Simulation summary

[r²SCAN] Ca3GeS5 [#62]: volume of the conventional unit cell (Z = 4) = 832.3 Å³
[PBEsol] HfTiNi2Si8 [P2/m]: volume of the conventional unit cell = 178.3 Å³, number of formula units Z = 1
[HSEsol] AgPd3 [#12]: volume of the conventional unit cell = 119.7 Å³, number of formula units Z = 2
[r²SCAN] Re2Mo2ScC4 [#164]: volume of the conventional unit cell (Z = 1) = 99.00 Å³
[PBEsol+U] TiHf2NbO8 [C2/m]: volume of the conventional unit cell = 287.6 Å³, number of atoms in the cell = 24, volume per atom = 11.99 Å³
[r2SCAN+U] TiPb2O4 [#135]: volume of the conventional unit cell = 456.1 Å³, number of atoms in the cell = 28
[MACE-MPA-0 (machine-learned potential)] Ba8As4OH2 [#139]: volume of the conventional unit cell (30 atoms) = 955.8 Å³
[r²SCAN] TiHfN2O [#107]: volume of the conventional unit cell = 156.5 Å³, number of formula units Z = 2, volume per atom = 15.65 Å³